Calculated properties

We ran DFT-PBE on double perovskite LiSr2ReO6 (space group Fm-3m) and found that its cell volume (40 atoms) is 496.3 Å³. We ran vdW-DF-C09 on La2RuAg (space group P21/m) and found that its cell volume V (Z = 2) is 199.2 Å³ and its volume per atom is 24.90 Å³. We ran DFT (LDA) on zinc-blende SnGe and found that its conventional cell volume (8 atoms) is 218.0 Å³. We ran MS-B86bl on K6OPo2 (space group P-3m1, No. 164) and found that its unit cell volume (9 atoms) is 336.1 Å³. When MnSeSN3Cl2 (space group P-1) is calculated with rev-vdW-DF2, the volume of the unit cell (16 atoms) is 296.7 Å³ and the volume per atom is 18.54 Å³. When MnCrIr2O5F3 (space group P21/c) is calculated with r²SCAN+U, the cell volume (Z = 4) is 530.4 Å³. When Sc2Zn2Al (space group Cmmm) is calculated with DFT (r2SCAN), the volume of the unit cell is 179.6 Å³ and the number of formula units Z is 2. When W3MoO12 (space group Cm) is calculated with PET-OMat-S (machine-learned potential), the cell volume V (32 atoms) is 459.8 Å³. When BaMgZnGa2 (space group F222, No. 22) is calculated with DFT (r2SCAN), the unit cell volume (20 atoms) is 474.3 Å³. When LaMnFeGe2 (space group I-4m2, No. 119) is calculated with DFT (r2SCAN), the cell volume (10 atoms) is 189.2 Å³. When cubic diamond (C) is calculated with AM05, the volume of the conventional unit cell (8 atoms) is 44.87 Å³. We ran MACE-MPA-0 (machine-learned potential) on L12 MnPt3 (space group Pm-3m, No. 221) and found that its volume of the unit cell (Z = 1) is 60.66 Å³. When RuB (space group Immm, No. 71) is calculated with DFT-PBEsol, the conventional cell volume (Z = 4) is 80.90 Å³. When InNbF6 (space group R-3, No. 148) is calculated with DFT (r2SCAN), the unit-cell volume (hexagonal axes, 24 atoms) is 388.1 Å³. We ran DFT-PBEsol on perovskite KMgF3 (space group Pm-3m, No. 221) and found that its volume of the conventional unit cell (Z = 1) is 63.26 Å³. We ran DFT-PBEsol on RbCs2P (space group Fm-3m, No. 225) and found that its cell volume V (Z = 4) is 599.5 Å³. When Te4S (space group P3221) is calculated with DFT (r2SCAN), the volume of the conventional unit cell is 512.4 Å³ and the number of atoms in the cell is 15. When Mg7Cd(TeO4)(SO4)7 (space group P1, No. 1) is calculated with r²SCAN0, the cell volume V (48 atoms) is 548.2 Å³. When ZnAl2S4 (space group R-3m, No. 166) is calculated with r²SCAN+D3(BJ), the unit cell volume (hexagonal axes, Z = 3) is 417.9 Å³. When Al is calculated with DFT-PBEsol, the unit cell volume is 64.04 Å³, the number of atoms in the cell is 4 and the volume per atom is 16.01 Å³. When Ba2IrPdI (space group P-6m2, No. 187) is calculated with r²SCAN+rVV10, the unit cell volume (Z = 1) is 160.8 Å³. We ran r²SCAN+D3(BJ) on CH4N2Se (space group Pmc21) and found that its cell volume is 372.1 Å³ and its number of formula units Z is 4. When BaSn5 (space group P6/mmm, No. 191) is calculated with MACE-MPA-0 (machine-learned potential), the unit-cell volume (Z = 1) is 192.9 Å³ and the volume per atom is 32.15 Å³. We ran DFT-PBEsol on KInTe2 (space group I4/mcm, No. 140) and found that its conventional cell volume is 533.1 Å³ and its number of formula units Z is 4. When MgCdCu4O6 (space group Cm, No. 8) is calculated with CHGNet 0.3.0 (machine-learned potential), the cell volume is 300.4 Å³, the number of formula units Z is 2 and the volume per atom is 12.52 Å³. When 1T-SnSe2 is calculated with PBE+D3(BJ), the unit cell volume is 76.72 Å³ and the number of formula units Z is 1. We ran DFT (LDA) on 2H-VTe2 (space group P63/mmc, No. 194) and found that its unit cell volume is 143.4 Å³ and its number of formula units Z is 2. We ran MS2 on Mn2Cu3Ge (space group P63/mmc) (remark: not the ground state) and found that its unit-cell volume (Z = 2) is 157.2 Å³. When LiCl·6H2O (space group I-4, No. 82) is calculated with r²SCAN+D3, the cell volume is 290.4 Å³ and the number of formula units Z is 2. We ran HSE06+D3(BJ) on AgAsCO (space group P21/m) and found that its cell volume V is 162.9 Å³ and its number of formula units Z is 2. When CaCoSi (space group P4/nmm, No. 129) is calculated with r²SCAN+rVV10, the volume of the conventional unit cell is 112.2 Å³, the number of atoms in the cell is 6 and the volume per atom is 18.70 Å³. When NbV2Si (space group P42/mmc, No. 131) is calculated with DFT (r2SCAN), the volume of the unit cell (8 atoms) is 113.4 Å³ and the volume per atom is 14.18 Å³.